First-principles data

With r2SCAN meta-GGA, we obtain for Al3Zn2Mg2 in C2/m a ⟨q_Bader⟩(Mg) of 1.55 e, a ⟨q_Bader⟩(Zn) of -1.69 e and a ⟨q_Bader⟩(Al) of 0.09 e. Calculations on Ti8Bi9 in P4/nmm with r2SCAN meta-GGA yield a ⟨q_Bader⟩(Ti) of 1.01 e and a ⟨q_Bader⟩(Bi) of -0.90 e. Calculations on Ba2Sb2Te in I4/mmm with r²SCAN+rVV10 yield a ⟨q_Bader⟩(Ba) of 1.30 e, a ⟨q_Bader⟩(Sb) of -0.61 e and a ⟨q_Bader⟩(Te) of -1.40 e. Calculations on RuNi2V in I-4m2 with r2SCAN meta-GGA yield a ⟨q_Bader⟩(V) of 1.15 e, a ⟨q_Bader⟩(Ni) of -0.27 e and a ⟨q_Bader⟩(Ru) of -0.61 e. With r2SCAN meta-GGA, we obtain for Ga3Zn4AgLa2 in P-4m2 a ⟨q_Bader⟩(La) of 1.50 e, a ⟨q_Bader⟩(Ag) of -0.57 e, a ⟨q_Bader⟩(Zn) of -0.24 e and a ⟨q_Bader⟩(Ga) of -0.49 e. Calculations on C3H9AlCl2OSi in P21/c with r²SCAN+rVV10 yield a ⟨q_Bader⟩(Al) of 2.51 e, a ⟨q_Bader⟩(H) of 0.04 e, a ⟨q_Bader⟩(Si) of 3.02 e, a ⟨q_Bader⟩(C) of -0.84 e, a ⟨q_Bader⟩(O) of -1.73 e and a ⟨q_Bader⟩(Cl) of -0.82 e. Calculations on cubic Laves phase Mg2La with r2SCAN meta-GGA yield a ⟨q_Bader⟩(La) of 0.79 e and a ⟨q_Bader⟩(Mg) of -0.39 e. Calculations on AuY3 in Pnma with r2SCAN meta-GGA yield a ⟨q_Bader⟩(Y) of 0.99 e and a ⟨q_Bader⟩(Au) of -2.97 e.